- SrCo₃(P₂O₇)₂ (P2₁/c): r2SCAN+U unit-cell volume (Z = 2) 511.7 Å³, volume per atom 11.63 Å³